Computed values

* intermetallic Pt2Cu5Ni in I4/mmm, +2% biaxial strain in (100), no Poisson relaxation: PET-OMAD-S (machine-learned potential) lowest optical phonon at the zone centre (negative if imaginary) 54.28 cm⁻¹
* intermetallic TiPtCu in P-6m2: GGA-PBEsol lowest optical phonon at the zone centre (negative if imaginary) 20.59 cm⁻¹
* stannite CdCu2SiTe4 in I-42m, -3% uniaxial deformation along [100], cell otherwise fixed: PET-MAD-S 1.6 (machine-learned potential) lowest optical phonon at the zone centre (negative if imaginary) 41.66 cm⁻¹
* TaMo2N in C2/m: MACE-MPA-0 (machine-learned potential) lowest optical phonon at the zone centre (negative if imaginary) 85.08 cm⁻¹
* tetragonal hafnium oxide, +2% uniaxial deformation along [110], cell otherwise fixed: GGA-PBEsol lowest optical phonon at the zone centre (negative if imaginary) 27.07 cm⁻¹, mean electronic relative permittivity 5.182, long-wavelength refractive index (mean over directions) 2.276 [observed: unstrained HfO2 (phase not stated): electronic permittivity 4 (refractive index squared), refractive index 1.95 (infrared)]
* Mo2Si3C5 in R3m: SevenNet-l3i5 (machine-learned potential) lowest optical phonon at the zone centre (negative if imaginary) 60.84 cm⁻¹
* RbCdInF6 (rubidium cadmium indium fluoride) in P312: SevenNet-l3i5 (machine-learned potential) lowest optical phonon at the zone centre (negative if imaginary) 67.18 cm⁻¹
* Cu5Si (pentacopper silicide) in R32, in the unit cell of Cu5Ge: HSE lowest optical phonon at the zone centre (negative if imaginary) 84.84 cm⁻¹
* ZrMoSi2 (zirconium molybdenum silicide) in P21/m: HSE lowest optical phonon at the zone centre (negative if imaginary) 138.9 cm⁻¹
* CaS2 (calcium disulfide) in I4/mcm: PET-OMat-S (machine-learned potential) lowest optical phonon at the zone centre (negative if imaginary) 103.2 cm⁻¹
* Hf2SnS6 (hafnium tin sulfide) in P-3m1, at 0.5 GPa: PET-MAD-S 1.6+D3(BJ) (machine-learned potential) lowest optical phonon at the zone centre (negative if imaginary) 20.21 cm⁻¹
* FrAg4Br5 (francium silver bromide) in Immm: GGA-PBEsol lowest optical phonon at the zone centre (negative if imaginary) -80.77 cm⁻¹